First-principles data

r2SCAN+rVV10 run on Fm-3m CaSe(100) on Fm-3m Mg2Sn(111) finished: work of separation per unit area = 0.700 J m-2, shortest distance across the interface = 2.66 Å, dipole potential step across the interface = -0.715 eV
r2SCAN+rVV10 run on R-3m Sb(0001) on Im-3m Ta(110), fit 2 finished: work of separation per unit area = 2.45 J m-2, shortest distance across the interface = 2.73 Å, junction contact potential = -0.482 eV
r2SCAN+rVV10 run on TiN(001) in contact with B-terminated CuAl2-type Mo₂B(001) finished: interface separation energy = 2.25 J m-2, min(W_sep, 2γ_metal) = 2.25 J m-2, equilibrium wetting angle θeq = 75 degrees, interface spacing = 1.36 Å
r2SCAN+rVV10 run on cubic LaPd₃(111)/rhombohedral GeSb₂Te₄(0001) interface (remark: this method failed a lab check: work of separation) finished: work of separation per unit area = 1.22 J m-2
r2SCAN+rVV10 run on orthorhombic NiGe(011)/tetragonal Li₂CN₂(101) interface (remark: this method failed a lab check: work of separation) finished: work of separation per unit area = 0.52 J m-2
r2SCAN+rVV10 run on Sr(111) on Ta2Si(101) (CuAl2 structure) finished: interface separation energy = 1.91 J m-2, min(W_sep, 2γ_metal) = 0.86 J m-2, equilibrium wetting angle θeq = 0 degrees, interface spacing = 2.53 Å
r2SCAN+rVV10 run on cubic InSb(110)/orthorhombic SrCO₃(001) interface finished: work of separation per unit area = 0.202 J m-2, shortest distance across the interface = 3.12 Å, dipole potential step across the interface = 0.471 eV
r2SCAN+rVV10 run on cubic CuS₂(110)/cubic Li₂Te(110) interface, lattice match 2 (remark: this method failed a lab check: work of separation) finished: work of separation per unit area = 0.499 J m-2